Computed values

crystal & symmetry & functional & DOS at E_F [per eV per atom] \\
\hline
LaCo2SnN & Cmcm & r2SCAN & 0.40 \\
Ba₄LaS₅ & No. 87 & r2SCAN+rVV10 & 0.26 \\
PtIn3Ga & C2/m & r2SCAN & 0.36 \\
Hf₂TiAgC & No. 123 & r2SCAN & 0.40 \\
Ni₁₄GaAs & No. 123 & r2SCAN & 1.18 \\
Nb₃TeS & No. 11 & r2SCAN & 0.57 \\
W3As4 & C2/m & r2SCAN & 0.45 \\
Pt₂CuSn₄ & No. 166 & r2SCAN & 0.34 \\
Y₄Mg₃In & No. 166 & r2SCAN & 0.92 \\
CaNiC₂ & No. 38 & r2SCAN & 0.088 \\
Hf2FeGe & P21/m & r2SCAN & 0.45 \\
ErCrB₄ & No. 55 & r2SCAN & 0.036 \\
Sr2AuIn & P21/m & r2SCAN & 0.67 \\
Ti₃CP & No. 63 & r2SCAN & 0.45 \\
Co₅ZnGa₄ & No. 123 & r2SCAN & 0.28 \\
Y4GeTe2Se & P2/m & r2SCAN+rVV10 & 0.35 \\
Sc₆Ti₇Ni₁₆ & No. 225 & r2SCAN & 0.35 \\
CaYNi₄In₂ & No. 25 & r2SCAN & 0.70 \\
Ti₁₂Al₃Ge & No. 47 & r2SCAN & 0.98 \\
CaPt2Sb2 & P21/m & r2SCAN & 0.36 \\
Hf2TiN3 & I4/mmm & r2SCAN & 0.34 \\
AgAuZn5 & Imma & r2SCAN & 0.23 \\
NbVPt₂ & No. 65 & r2SCAN & 0.61 \\
Y7AlS5 & Cmcm & r2SCAN & 0.54 \\
Sr₆In₅Ga & No. 65 & r2SCAN & 0.51 \\
HfZnGa & No. 194 & r2SCAN & 0.31 \\
Ca₂Au₃InGe₄ & No. 115 & r2SCAN & 0.23 \\
Eu2P3N7 & P-421m & r2SCAN & 0.14 \\
Sr2Pd4As3P & P-4m2 & r2SCAN & 0.49 \\
SrPtAs & No. 194 & r2SCAN & 0.63 \\
ZrZnSi & No. 187 & r2SCAN & 0.13 \\
Y₂Ni₄RhGe₃ & No. 115 & r2SCAN & 0.79 \\